compound & symmetry & theory & result \\
\hline
tetragonal CsVWCl$_7$ & P4$_2$/mmc & r²SCAN+rVV10 & mass per unit volume 4.12 g/cm3; formation energy with respect to competing phases 68 meV atom⁻¹; cohesive energy per atom 3.89 eV atom⁻¹; DOS at the Fermi level 0.49 per eV per atom \\
orthorhombic FeSI & I2$_1$2$_1$2$_1$ & r2SCAN & V/N 32 Å³/atom \\
tetragonal SnPbSeS & I$\bar{4}$m2 & PET-OMAD-S (machine-learned potential) & largest normal-mode wavenumber at the simulation cell's Brillouin-zone center 197.8 cm^-1 \\
orthorhombic WFeB$_2$ & Pnma & r2SCAN & V/N 9 Å³/atom \\